Calculated properties

CoPdS2 in P-6m2 was studied in LDA, where its unit cell volume equals 57.80 Å³ and its number of formula units Z equals 1.
Within r2SCAN, CoAuAgIn2 in No. 156 is found to have a unit cell volume of 96.57 Å³ and a number of atoms in the cell of 5.
Within r2SCAN, KAg3Bi3AuCr16O56 in No. 79 is found to have a unit cell volume (Z = 2) of 2397 Å³.
LaPtGaN in P4/nmm was studied in PBEsol, where its unit cell volume (Z = 2) equals 137.9 Å³.
Within PBE, Hg3Bi2 in No. 224 is found to have a unit cell volume (10 atoms) of 360.3 Å³.
NaFeH3 in No. 221 was studied in PBEsol, where its unit cell volume (5 atoms) equals 39.00 Å³ and its volume per atom equals 7.800 Å³.
Within HSE12, Cu3Ag3O2 in No. 1 is found to have a unit cell volume (Z = 1) of 106.4 Å³.
Sn3C2Si3 in P3m1 was studied in AM05, where its unit cell volume equals 141.1 Å³, its number of formula units Z equals 1 and its volume per atom equals 17.64 Å³.
Within r2SCAN+rVV10, yttrium monotelluride (YTe) in No. 194 is found to have a unit cell volume (Z = 2) of 117.2 Å³ and a volume per atom of 29.31 Å³.
dinickel phosphide (Ni2P) in No. 189 was studied in r2SCAN, where its unit cell volume (9 atoms) equals 98.01 Å³.
Within r2SCAN, Ga7N3Sb2As2 in P1 is found to have a unit cell volume of 256.8 Å³ and a number of formula units Z of 1.
Ag2CdGeSeS3 in No. 8 was studied in r2SCAN, where its unit cell volume equals 380.4 Å³ and its number of formula units Z equals 2.
Within GFN1-xTB (tight binding), InGa3O6 in No. 8 is found to have a unit cell volume of 237.1 Å³ and a number of formula units Z of 2.
RbTlHgCl4 in P21/m was studied in r2SCAN+rVV10, where its unit cell volume equals 428.7 Å³, its number of atoms in the cell equals 14 and its volume per atom equals 30.62 Å³.
Within PBEsol, Ga6AlN3As4 in No. 160 is found to have a unit cell volume (hexagonal axes) of 736.4 Å³ and a number of atoms in the cell of 42.
CoGeS4 in No. 1 was studied in r2SCAN+rVV10, where its unit cell volume equals 455.3 Å³, its number of formula units Z equals 4 and its volume per atom equals 18.97 Å³.